DFT results

CrO₄₈Sc₇Sr₁₆W₈ (space group P1̄, triclinic)
functional: r²SCAN+U
cell volume V (Z = 1): 1030 Å³

FeNi₂W (space group P4/mmm, tetragonal)
functional: MACE-MPA-0 (machine-learned potential)
cell volume V: 47.52 Å³
number of formula units Z: 1

BaCu₂Si (space group P6₃/mmc, hexagonal)
functional: r2SCAN
cell volume V: 169.8 Å³
number of formula units Z: 2
volume per atom: 21.23 Å³

Hf₃N₆W (space group Pmn2₁, orthorhombic)
functional: r2SCAN
cell volume V: 211.0 Å³
number of formula units Z: 2
volume per atom: 10.55 Å³

GeI₄K₂ (space group I4/mmm, tetragonal)
functional: PBEsol
cell volume V: 582.1 Å³
number of atoms in the cell: 14
volume per atom: 41.58 Å³

rhombohedral BaO₃Ti
functional: PBEsol
cell volume V (hexagonal axes): 190.4 Å³
number of formula units Z: 3

AuCu₃Li₂ (space group P4/mmm, tetragonal)
functional: optPBE-vdW
cell volume V (6 atoms): 83.67 Å³

B₇N₄P₃ (space group I4̄m2, tetragonal)
functional: PBEsol
cell volume V (Z = 2): 226.1 Å³
volume per atom: 8.076 Å³

PSc₂Se (space group R3̄m, rhombohedral)
functional: MACE-MPA-0 (machine-learned potential)
cell volume V (hexagonal axes): 235.6 Å³
number of atoms in the cell: 12

CuAu-I-type AsGa₂Sb
functional: PBEsol
cell volume V: 103.0 Å³
number of formula units Z: 1

Mg4ZrTiO8 (space group P-1)
functional: r2SCAN
cell volume V: 171.2 Å³
number of formula units Z: 1

ScNb3 (space group P63/mmc)
functional: HSE06
cell volume V (Z = 2): 158.4 Å³

Ir₃RhY₂ (space group R3̄m, rhombohedral)
functional: LDA
cell volume V (hexagonal axes): 309.2 Å³
number of formula units Z: 3
volume per atom: 17.18 Å³

Al₃As₂GaP₂ (space group P1̄, triclinic)
functional: PET-OMAD-S (machine-learned potential)
cell volume V: 354.1 Å³
number of formula units Z: 2
volume per atom: 22.13 Å³

spinel Cr₂S₄Zn
functional: CHGNet 0.3.0 (machine-learned potential)
cell volume V (56 atoms): 1008 Å³

O₂Te (space group Pmc2₁, orthorhombic)
functional: PET-OMat-S+D3(BJ) (machine-learned potential)
cell volume V (Z = 4): 183.4 Å³

AuCu₂PSe₄ (space group I4̄2m, tetragonal)
functional: r²SCAN+D4+SOC
cell volume V (Z = 2): 340.3 Å³
volume per atom: 21.27 Å³

Fe₂NiPd (space group P4/mmm, tetragonal)
functional: PBE
cell volume V: 50.48 Å³
number of formula units Z: 1

As₄Mo₃Ta (space group P6̄m2, hexagonal)
functional: PET-MAD-S 1.6 (machine-learned potential)
cell volume V (Z = 1): 132.0 Å³

AgGaTe₃Zn (space group P1, triclinic)
functional: HSE06
cell volume V (6 atoms): 181.8 Å³

NbO₂₄P₆Sb₃ (space group R3, rhombohedral)
functional: r2SCAN
cell volume V (hexagonal axes, 102 atoms): 1415 Å³

AgCu₂Pt (space group Pmm2, orthorhombic)
functional: PET-OMAD-S (machine-learned potential)
cell volume V (Z = 1): 54.70 Å³

Ga₅Si (space group P6̄2m, hexagonal)
functional: rev-vdW-DF2
cell volume V: 112.0 Å³
number of atoms in the cell: 6
volume per atom: 18.66 Å³

Ge₃Ru₄V (space group I4/mmm, tetragonal)
functional: GAM
cell volume V (Z = 2): 216.2 Å³